formula, space group, method, result
Ti29N35 (titanium nitride), "I4/m, no. 87", DFT (r2SCAN), magnetic moment 0.00 μB/formula unit
LiYbW2O8 (lithium ytterbium tungsten oxide), "P2/c, no. 13", PBE+D3, total spin moment per formula unit 1.00 μB
MgAu2S2 (magnesium gold sulfide), "I41/amd, no. 141", r²SCAN+rVV10, net magnetic moment 0.00 μB per formula unit
CsCuS3 (cesium copper sulfide), "C2/c, no. 15", r²SCAN+rVV10, net moment per formula unit 0.00 μB
La2Ce4O11 (lanthanum cerium oxide), "P21/c, no. 14", DFT (r2SCAN), total magnetic moment 0.00 μB per formula unit
TaW2C2 (tantalum tungsten carbide), "Cmcm, no. 63", DFT (r2SCAN), total magnetic moment per formula unit 0.00 μ_B
WMo4As2Se8, Imm2, DFT (r2SCAN), magnetic moment per formula unit 0.00 μB
Sr3AuVO6 (strontium gold vanadium oxide), "R-3c, no. 167", DFT (r2SCAN), magnetic moment 0.01 μB/formula unit